DFT results

FeCoNi$_{3}$ (space group Cm) / r2SCAN / unit-cell volume (10 atoms) 108.3 Å³
La3CuGe3 (space group Imm2) / HSE06 / cell volume (14 atoms) 350.1 Å³
In2AlAs3 (space group P3m1) / PBE+D3(BJ) / volume of the unit cell (6 atoms) 159.6 Å³
CaAu5Ge2 (space group Immm) / r2SCAN / unit cell volume 319.7 Å³ / number of formula units Z 2
In5H9 (space group I4mm) / optB88-vdW / unit cell volume 487.5 Å³ / number of atoms in the cell 28
W$_{8}$Pd (space group I4/mmm) / HSE06 / unit cell volume (18 atoms) 284.4 Å³ / volume per atom 15.80 Å³
GaInO3 (space group R32) / SevenNet-0 (machine-learned potential) / cell volume (hexagonal axes) 348.6 Å³ / number of atoms in the cell 30 / volume per atom 11.62 Å³
CaAuP (space group P6$_{3}$/mmc) / PBE / unit-cell volume 127.3 Å³ / number of formula units Z 2
rock-salt HfN (space group Fm-3m) / OFR2 / cell volume V 91.08 Å³ / number of formula units Z 4
zinc-blende ZnS (space group F-43m) / AM05 / cell volume V (8 atoms) 153.8 Å³
Ag2HgGeSe4 (space group I-4) / r²SCANh / cell volume (16 atoms) 424.6 Å³ / volume per atom 26.54 Å³
CuGaGeP$_{3}$ (space group P$\bar{1}$) / r²SCAN+rVV10 / volume of the conventional unit cell 1346 Å³ / number of formula units Z 12 / volume per atom 18.69 Å³
Ag8Hg16In7MoSe32 (space group P1) / r²SCAN+rVV10 / volume of the conventional unit cell (64 atoms) 1795 Å³ / volume per atom 28.04 Å³
RuIr (space group Pmma) / HSE06 / volume of the conventional unit cell (4 atoms) 54.29 Å³ / volume per atom 13.57 Å³
HfMoGe (space group Pnma) / vdW-DF3-opt2 / cell volume V 202.5 Å³ / number of atoms in the cell 12 / volume per atom 16.87 Å³
SiSn (space group P63mc) / r2SCAN / conventional cell volume (4 atoms) 108.8 Å³ / volume per atom 27.21 Å³